Computed values

formula; symmetry; theory; E_f [eV per atom]
orthorhombic PtGe2; Pnnm, No. 58; DFT-r2SCAN; -0.32
monoclinic Li2HPO4; P21, No. 4; DFT-r2SCAN; -2.24
orthorhombic Ca3Lu2Ni2; Cmmm, No. 65; DFT-r2SCAN; -0.21
3R-NbSe2; -; optB86b-vdW; -0.87
tetragonal CaPt2Al2; P4/nmm, No. 129; DFT-r2SCAN; -1.10
Li2BeTiO4; I-4; DFT-r2SCAN; -2.82
monoclinic CsAgCdSe2; P21/c, No. 14; r2SCAN+rVV10; -0.82
K2PtH6; Fm-3m; DFT-r2SCAN; -0.48